First-principles data

Compound  Space group  Functional  Crystal density [g/cm3]  Energy relative to competing phases [meV/atom]
rhombohedral Mn4O7  R-3  r2SCAN+U  4.63  49